According to HSE, Ag₁₂Sn₃Au (Fmm2, #42) has a volume of the unit cell of 1195 Å³ and a number of formula units Z of 4.

At the GFN1-xTB (tight binding) level, W₃MoS₇Se (P3m1, #156) shows a volume of the unit cell of 207.7 Å³, a number of atoms in the cell of 12 and a volume per atom of 17.31 Å³.

At the GGA-PBEsol level, CuCd₂ScTe₄ (C2, #5) shows a volume of the unit cell (16 atoms) of 508.3 Å³ and a volume per atom of 31.77 Å³.

According to PET-OMat-S (machine-learned potential), In₃P₂N (I4̄m2, #119) has a volume of the unit cell of 270.4 Å³, a number of formula units Z of 2 and a volume per atom of 22.53 Å³.

According to r²SCAN, CuScS₂ (P3̄m1, #164) has a volume of the unit cell of 67.12 Å³ and a number of formula units Z of 1.

According to r²SCAN, ZrNiSi (I4/mmm, #139) has a volume of the unit cell (12 atoms) of 180.9 Å³.

At the r²SCAN level, Co3Ge (I4/mmm) (remark: doubtful) shows a volume of the unit cell of 89.66 Å³, a number of atoms in the cell of 8 and a volume per atom of 11.21 Å³.

According to PET-OMAD-S (machine-learned potential), hafnium monoboride (Cmcm, #63) has a volume of the unit cell of 101.7 Å³ and a number of atoms in the cell of 8.

According to r²SCAN, LaCuAlSi2 (I-4m2) has a volume of the unit cell (Z = 2) of 181.4 Å³.

According to r2SCAN+rVV10, Sc₂SbCl₂ (P3̄m1, #164) has a volume of the unit cell (Z = 1) of 121.2 Å³ and a volume per atom of 24.25 Å³.

According to r²SCAN, Sc₄SSe₅ (C2/m, #12) has a volume of the unit cell (20 atoms) of 477.4 Å³.

According to rigid-ion Morse (force field), m-zirconia has a volume of the unit cell (12 atoms) of 141.6 Å³ and a volume per atom of 11.80 Å³.

At the revPBE level, InGaO3 (R3c) shows a volume of the unit cell (hexagonal axes) of 352.2 Å³ and a number of formula units Z of 6.

At the PET-OMat-S+D3(BJ) (machine-learned potential) level, Rb₄Sn₃GeSb₂Bi₂ (Cm, #8) shows a volume of the unit cell of 914.0 Å³, a number of formula units Z of 2 and a volume per atom of 38.08 Å³.

According to r²SCAN, NiCu8 (P-3m1) has a volume of the unit cell of 101.7 Å³, a number of atoms in the cell of 9 and a volume per atom of 11.30 Å³.

At the HSE level, ScTaMoIr (F4̄3m, #216) shows a volume of the unit cell (Z = 4) of 262.0 Å³.